crystal	symmetry	system	theory	result	expt.
antifluorite diiridium phosphide	-	-	r2SCAN	interband ε2 (3 eV) 16; interband ε2 (5 eV) 9.3	-
Ag2ZnSnS4	I-42m	at 4.5 GPa	PBEsol	volume 21 Å³ per atom	-
Ta24Os5Au3	Im-3	-	r2SCAN	bulk modulus 246 GPa	-
YHf2Ru3	P4/mmm	-	r2SCAN	mean Bader charge (Y) 1.51 e; mean Bader charge (Hf) 1.58 e; mean Bader charge (Ru) -1.55 e	-
Rb2PtCl6 (111)/Ge (111)	-	-	r2SCAN+rVV10	work of separation 0.617 J/m²; shortest distance across 2.25 Å; interface dipole 0.213 eV	-
aluminium selenide	Imm2	-	HSE06	theoretical smallest direct gap 2.492 eV	Al2Se3 (wurtzite, P63mc): band gap = 3.1 eV (298 K)
double perovskite Sr2LuNbO6	-	-	r2SCAN	rms displacement at 298 K (Sr, a) 0.085 Å; rms displacement at 298 K (Sr, b) 0.089 Å; rms displacement at 298 K (Sr, c) 0.087 Å; rms displacement at 298 K (Lu, a) 0.061 Å; rms displacement at 298 K (Lu, b) 0.060 Å; rms displacement at 298 K (Lu, c) 0.062 Å	-
Tm4Zn5Ge6	Cmc21	-	r2SCAN	resistivity times mean free path along worst axis 215 ×10⁻¹⁶ Ω m²	-
NaTl2NbSe4	I-4	-	r2SCAN	r2SCAN gap without the coupling 2.01 eV	-
lithium niobite(11-20) surface	R3m	7.2 Å slab	HISS+SOC	theoretical band gap 1.2 eV	-
α-PbO2-type stannic oxide	Pbcn	absolute temperature 600 K	r2SCAN	median free path (heat carriers) 37 nm; median speed (heat carriers) 3.3 km/s; median lifetime (heat carriers) 10 ps	-
YTaAl4	F-43m	-	PET-MAD-S 1.6 (machine-learned potential)	longitudinal speed of sound in a polycrystal 5.939 km/s; transverse speed of sound in a polycrystal 3.599 km/s; elastic Debye temperature 456.8 K	-